First-principles data

compound & symmetry & method & remark & highest-frequency Γ mode without LO–TO splitting [cm-1] \\
\hline
P$_2$O$_2$Te & I4/mmm, tetragonal & r²SCAN & without LO-TO splitting & 422 \\